| Compound | Space group | Method | Remark | Magnetic moment [μB/formula unit] |
|---|---|---|---|---|
| trigonal SbSi9 | #164 | r²SCAN+rVV10 | - | 0.00 |
| rutile CrO2 | P42/mnm | vdW-DF-cx | - | 2.00 |
| tetragonal AsGaMn3 | #129 | DFT (r2SCAN) | - | 0.00 |
| orthorhombic HfO8TiV2 | #65 | DFT (r2SCAN) | another spin order may be lower | 2.00 |
| monoclinic Pd2TiZr | #11 | DFT (r2SCAN) | - | 0.00 |
| tetragonal Fe3PdPt | #99 | DFT (r2SCAN) | another spin order may be lower | 9.97 |
| FePt2Ni | P4/mmm | N12 | - | 3.91 |
| trigonal NbReS3Se | #156 | rVV10 | - | 0.35 |
| monoclinic O8TiV2W | #12 | DFT (PBE) | another spin order may be lower | 3.74 |
| tetragonal CaN2Ti | #141 | DFT (r2SCAN) | - | 0.00 |
| orthorhombic In2O4Sn | #61 | r²SCAN+rVV10 | - | 0.00 |
| tetragonal CoGe4Tc | #140 | DFT (r2SCAN) | - | 0.00 |
| spinel AlFeNiO4 | #74 | DFT (PBE) | - | 3.00 |
| monoclinic BiS3Sb3Te3 | #8 | r²SCAN+rVV10 | - | 0.00 |
| PbPdF6 | R-3 | DFT (PBE) | - | 0.00 |
| Ni6TiO8 | Fm-3m | r²SCAN+U+rVV10 | - | 0.00 |
| rhombohedral Ba3F2S2 | #166 | r²SCAN+rVV10 | - | 0.00 |
| tetragonal CdGeN2 | #122 | DFT (r2SCAN) | - | 0.00 |
| cubic BaLa3Te4 | #221 | r²SCAN+rVV10 | - | 0.00 |
| monoclinic Fe2Sb2TaV | #6 | DFT (r2SCAN) | - | 0.00 |
| orthorhombic Si5Sr3Tm2 | #71 | DFT (r2SCAN) | 4f moments left out | 0.00 |
| cubic FeLaO3 | #221 | vdW-DF-C09 | another spin order may be lower | 2.72 |
| monoclinic Gd2O7V2 | #5 | r²SCAN+U | - | 2.00 |
| Zr3Fe2Co | Cmmm | DFT (r2SCAN) | - | 1.88 |